When AlGaMgSe4 (space group #82) is calculated with PBEsol, the cell volume (14 atoms) is 350.2 Å³. When PtK2Rb2Se5 (space group #51) is calculated with r2SCAN+rVV10, the unit cell volume (20 atoms) is 575.8 Å³.